Simulation summary

## TiCu$_8$Zn$_2$ in C2/m, monoclinic
r²SCAN results
EFG tensor eigenvalue V$_{zz}$ for Ti: -1.84 ×10²¹ V/m²
η of the EFG at Ti: 0.88
absolute value of eQV_zz/h at the titanium nucleus: 11.0 MHz
maximum titanium nuclear quadrupole resonance (NQR) frequency: 2.17 MHz
EFG tensor eigenvalue V$_{zz}$ for Zn: -0.93 ×10²¹ V/m²
η of the EFG at Zn: 0.96

## scandium trialuminide (111) deposited on lanthanum oxybromide (001) (matlockite type)
r2SCAN+rVV10 results
remark: this method failed a lab check: a work of adhesion's change between two substrates
work of separation W$_{sep}$: 0.280 J m-2
work of adhesion W$_{ad}$ (at most 2γ_metal): 0.284 J m-2
contact angle: 144 °

## Ca$_4$Au$_4$AsP$_3$ in Imm2, orthorhombic
optB88-vdW results
mean atomic volume: 21.7 A^3/atom

## Mg$_{15}$Co in P-6m2, hexagonal, lithium-for-magnesium substitution (LiMg) (site 5 of 5), 1-in-45 replacement
MACE-MPA-0 (machine-learned potential) results
substitution energy: -0.12 eV

## RhGa$_2$Al$_6$ in P-62m, hexagonal
GGA-PBEsol results
density of states within about 0.2 eV of the Fermi energy: 0.270 states/eV per atom
G$_{Hill}$: 43.10 GPa
E$_{VRH}$: 111.7 GPa
C$_{11}$: 180.3 GPa
C$_{12}$: 55.31 GPa
C$_{13}$: 69.98 GPa

## Na8Ti5O14 in P-1
r2SCAN+SOC results
VB spin splitting: 0.00 meV
valence-band linear Rashba/Dresselhaus spin-splitting coefficient: 0.00 eV Å
spin-splitting energy ΔE (CB): 0.00 meV
coefficient α of the linear-in-k spin splitting in the conduction band: 0.00 eV Å

## Sr$_2$Rh$_3$IrSb$_4$ in P-4m2, tetragonal
r²SCAN results
g(E$_F$): 0.46 per eV per atom

## Ni$_4$Pt$_{15}$Cu in P4/mmm, tetragonal
r²SCAN results
magnetization M: 0.00 μB per atom

## Ruddlesden-Popper distrontium stannate in I4/mmm, tetragonal, fluorine-for-oxygen substitution (FO), Wyckoff 4e, x = 0, y = 0, z = 0.16
HSE results
E(+/-) - E$_{VBM}$: 3.91 eV
E$_{CBM}$ - E(+/-): 0.60 eV

## MgZnSeS in R3m
r²SCAN results
bulk modulus B$_0$: 62 GPa

## IrSbSe$_4$ in C2/m, monoclinic
r2SCAN+rVV10 results
mean energy of the filled selenium 4p states measured from the valence band edge: -3.19 eV

## amorphous Mo$_{60}$W$_{40}$
r²SCAN results
remark: a learned potential made the glass; some cells are partly ordered
DC electrical resistivity at 300 K in the Kubo–Greenwood formalism: 112 μΩ cm

## rubidium closo-dodecaborate (Rb$_2$B$_{12}$H$_{12}$) in Fm-3, cubic, (110) surface plane, terminated by H (out of B$_2$H$_3$) over 2 H, B, B$_2$H$_2$ (out of B$_2$H$_3$) and B$_2$H
r²SCAN results
out-of-plane displacement of outer hydrogen atoms (positive away from the slab centre): -0.05 angstrom

## Ni$_2$RhGa in P4/mmm, tetragonal
r²SCAN results
average Bader volume per Ni atom: 11.1 Å³
average Bader volume per Rh atom: 15.4 Å³
average Bader volume per Ga atom: 10.9 Å³

## Ac$_6$CmO$_{12}$ in R-3, rhombohedral
r²SCAN results
site-projected magnetic moment of curium: 4.73 μ_B

## VPd12 in Im-3
r²SCAN results
magnetization M: 0.00 μB per atom

## Hf2PtS4Se2 in C2/m
AK13 results
harmonic average of the effective mass of holes over crystal directions: 0.632 m₀

## phenacite-type trigermanium tetranitride
r2SCAN, at 300 K with vibrations results
phonon-corrected volume V at 300 K from the r2SCAN meta-GGA: 12.41 A^3/atom

## SbAsTe$_3$ in C2/m, monoclinic, electrons
r2SCAN+SOC results
remark: The undoped crystal's own electrons and holes change the coefficient by 10 μV/K or more up to 10¹⁸ per cm³ at 300 K, up to 10¹⁹ at 600 K and up to 10²⁰ at 900 K, and the second set's often at heavier doping and lower temperature too. Those values hang on the gap, and on giving electrons and holes the same relaxation time. r2SCAN usually makes a gap too narrow. HSE06 gives these bands a gap of 0.35 eV
600 K Seebeck coefficient when doped to 1e+18 carriers per cubic centimeter: -65 μV/K
600 K Seebeck coefficient when doped to 1e+19 carriers per cubic centimeter: -186 μV/K
600 K Seebeck coefficient when doped to 1e+20 carriers per cubic centimeter: -166 μV/K
600 K Seebeck coefficient when doped to 1e+21 carriers per cubic centimeter: -54 μV/K

## In$_5$Ga$_2$Sb$_3$As$_4$ in R3m, rhombohedral
GGA-PBEsol results
minimum optical phonon frequency ω$_{min}$ at the Γ point (imaginary modes negative): 21.64 cm-1

## K2AgRuBr6 in R-3m
r2SCAN+rVV10 results
E above hull: 46 meV per atom
E$_{coh}$ per atom: 3.06 eV atom⁻¹
density: 4.33 g/cc

## K$_3$Ge$_2$Nb$_3$O$_{13}$ in P-62m, hexagonal
r²SCAN results
average Bader volume per K atom: 18.3 Å³
average Bader volume per Ge atom: 7.6 Å³
average Bader volume per Nb atom: 9.0 Å³
average Bader volume per O atom: 14.8 Å³

## Sr2IO6 in P4/mnc
r²SCAN results
magnetization M: 0.11 μB per atom

## Fe$_7$Al$_2$ in P-3m1, trigonal, (0001) plane strained biaxially by +3.6%
MACE-MPA-0 (machine-learned potential) results
minimum optical phonon frequency ω$_{min}$ at the Γ point (imaginary modes negative): 108.8 cm-1

## SrBe2N2 in I4/mcm, at 300 K
r²SCAN results
frequency ω at which the normalized cumulative κ$_L$ reaches 50%: 244 cm-1
frequency ω at which the normalized cumulative κ$_L$ reaches 90%: 561 cm-1

## Sr2CrNbO6 in Fm-3m, (100) surface, ending in Sr2O2 over CrNbO4, from the bulk band edges
HSE results
conduction band minimum below the vacuum level: 0.95 eV

## YZr$_5$N$_4$ in C2/m, monoclinic
r²SCAN results
46 component of the elastic stiffness tensor in Voigt notation: -5.4 GPa

## Tl$_2$MoCl$_6$ in I4/mmm, tetragonal
r²SCAN results
mean atomic volume: 27.1 A^3/atom

## IrF3 in R-3c, (11-20) surface, 9.9 Å film
GGA-PBEsol results
surface energy σ: 1.24 J m-2

## Fe$_6$Sn$_3$SiGe$_2$ in Immm, orthorhombic
r²SCAN results
mean atomic volume: 13.1 A^3/atom

## Bi$_{23}$MoAs$_8$Te$_{24}$ in Cm, monoclinic
r2SCAN+rVV10 results
bulk modulus B$_0$: 29 GPa

## C$_{12}$H$_{17}$AlK$_4$O$_{18}$ in P-1, triclinic
r2SCAN+rVV10 shifted to the HSE06 gap results
refractive index n at 22° from [010] (λ = 589 nm): 1.55
n(589 nm) at 25° from the a axis: 1.57
n(589 nm) at 27° from c: 1.61